First-principles data

| compound | symmetry | functional | total ms (with SOC) [μB per formula unit] |
|---|---|---|---|
| monoclinic Fr4Np3Si4O17 | C2/m | r2SCAN+U | 2.80 |